DFT results

## rutile SnO2 in P42/mnm, interstitial Sn
r2SCAN with HSE06 band edges results
remark: further charges may be stable
transition level above valence band (+4/+3): 2.47 eV
transition level below conduction band (+4/+3): 0.37 eV
transition level above valence band (+3/+2): 2.70 eV
transition level below conduction band (+2/+1): 0.10 eV
transition level below conduction band (+1/0): 0.02 eV